compound; symmetry; theory; wavelength of the reflectance dip [nm]; R_min at the reflectivity dip [%]
rhombohedral Pd3ZnIn3; R-3m, rhombohedral; r2SCAN meta-GGA; 400; 43